DFT (r2SCAN) gives Ga2(SeO4)3 [R-3] (at 300 K) a size of cubic forces relative to harmonic forces in per cent for classical thermal motion of 15, a percent of heat-carrying phonon scattering due to four-phonon processes of 29 and a percentage of lattice thermal conductivity from wave-like tunnelling of 36.

DFT (r2SCAN) gives CuZrNS [R-3m] (calculated at 300 K) a size of cubic forces relative to harmonic forces in per cent for classical thermal motion of 16, a percent of heat-carrying phonon scattering due to four-phonon processes of 18 and a percentage of lattice thermal conductivity from wave-like tunnelling of 7.

DFT (r2SCAN) predicts that V3AsTe3 [P63/m] (calculated at 300 K) has a size of cubic forces relative to harmonic forces in per cent for classical thermal motion of 18, a percent of heat-carrying phonon scattering due to four-phonon processes of 3 and a percentage of lattice thermal conductivity from wave-like tunnelling of 3.

DFT (r2SCAN) gives LaY7O12 [I212121] (at 600 K) a size of cubic forces relative to harmonic forces in per cent for classical thermal motion of 20, a percent of heat-carrying phonon scattering due to four-phonon processes of 4 and a percentage of lattice thermal conductivity from wave-like tunnelling of 20.